First-principles data

| formula | symmetry | method | result |
|---|---|---|---|
| AgHgAsS3 | Cc | r²SCAN | avg. Bader charge (Ag) 0.45 e; avg. Bader charge (Hg) 0.59 e; avg. Bader charge (As) 0.88 e; avg. Bader charge (S) -0.64 e |
| intermetallic TiTaPdPt | No. 99 | r²SCAN | avg. Bader charge (Ti) 1.39 e; avg. Bader charge (Ta) 0.60 e; avg. Bader charge (Pd) -0.78 e; avg. Bader charge (Pt) -1.22 e |
| MoSi2-type Ti2Pd | - | r²SCAN | avg. Bader charge (Pd) -1.49 e |
| Sr3Mn2MoO9 (strontium manganese molybdenum oxide) | No. 164 | r²SCAN+U | avg. Bader charge (Sr) 1.64 e; avg. Bader charge (Mn) 1.81 e; avg. Bader charge (Mo) 2.89 e; avg. Bader charge (O) -1.27 e |